Simulation summary

- La1 Na2 O6 Ru1 (space group I4/mmm): PBEsol+DMFT Sommerfeld constant 15.44 mJ/(mol K²)
- Co4 Nb1 Ti5 (space group P4/mmm), (110) surface plane, 6.3 Å thick film: PBEsol+DMFT Sommerfeld constant 35.46 mJ/(mol K²)
- Co2NiAl (space group Fm-3m): PBEsol+DMFT Sommerfeld constant 49.40 mJ/(mol K²)
- A15 Mo3Sn (space group Pm-3n): PBEsol+DMFT Sommerfeld constant 6.428 mJ/(mol K²)
- VWCN (space group R-3m): PBEsol+DMFT Sommerfeld constant 6.016 mJ/(mol K²)
- Co3 In1 N1 (space group Pm-3m): PBEsol+DMFT Sommerfeld constant 32.115 mJ/(mol K²)
- Co6 Hf1 Sc4 Ta1 (space group I4/mmm): PBEsol+DMFT Sommerfeld constant 48.84 mJ/(mol K²)
- Rh1 Ta1 (space group P4/nmm): PBEsol+DMFT Sommerfeld constant 4.260 mJ/(mol K²)
- N3 Nb1 Ta1 V1 (space group P3m1): PBEsol+DMFT Sommerfeld constant 0.966 mJ/(mol K²)
- Zr3NbAl2C2 (space group P3m1): PBEsol+DMFT Sommerfeld constant 6.896 mJ/(mol K²)
- Fe3 Ga1 Si2 (space group P6/mmm), +0.8% biaxial strain parallel to (0001): PBEsol+DMFT Sommerfeld constant 100.08 mJ/(mol K²)
- CaNiSn (space group P4/nmm): PBEsol+DMFT Sommerfeld constant 6.369 mJ/(mol K²)
- Ga1 Ni3 Si2 (space group P6/mmm): PBEsol+DMFT Sommerfeld constant 4.290 mJ/(mol K²)
- Ru1 Zn7 (space group Fm-3m): PBEsol+DMFT Sommerfeld constant 9.168 mJ/(mol K²)
- Ni1 O4 V1 (space group C2/m), (001) surface plane, 12.0 Å thick film: PBEsol+DMFT Sommerfeld constant 7.206 mJ/(mol K²)
- Co6 Hf1 Sc4 Zr1 (space group I4/mmm): PBEsol+DMFT Sommerfeld constant 45.37 mJ/(mol K²)